Simulation summary

| Compound | Space group | Method | Result |
|---|---|---|---|
| NaNb3O6 | Immm | hybrid DFT (HSE06) | volume of the unit cell (40 atoms) 473.2 Å³ |
| Zn8S7Se | P3m1 | DFT (PBE) | conventional cell volume 328.5 Å³; number of formula units Z 1 |
| rutile GeO2 | - | DFT (LDA) | unit cell volume (Z = 2) 56.37 Å³ |
| CdZnSe2 | P-4m2 | PET-MAD-S 1.6 (machine-learned potential) | cell volume V 102.5 Å³; number of formula units Z 1 |
| WMoS3Se | Pm | PBE+D3(BJ) | cell volume 215.5 Å³; number of formula units Z 2 |
| Li14MnCoO9 | P3 | PBE+U | volume of the conventional unit cell (Z = 1) 237.2 Å³; volume per atom 9.490 Å³ |
| MnFe3Ga4 | P4/mmm | PET-OMat-S (machine-learned potential) | unit cell volume 99.46 Å³; number of formula units Z 1; volume per atom 12.43 Å³ |
| BaIr2Sb2 | I4/mmm | SCAN+rVV10 | unit cell volume 241.1 Å³; number of atoms in the cell 10; volume per atom 24.11 Å³ |
| CrN | Pm-3m | DFT (PBE) | volume of the unit cell 55.62 Å³; number of formula units Z 3 |
| CsNaCrF6 | F-43m | r²SCAN+U | unit-cell volume (36 atoms) 612.7 Å³; volume per atom 17.02 Å³ |
| RbCoF3 | P4/mmm | PET-OMat-S (machine-learned potential) | unit cell volume (5 atoms) 73.15 Å³ |
| K2MoSe4 | Pnma | r²SCAN+rVV10 | volume of the unit cell (28 atoms) 852.3 Å³ |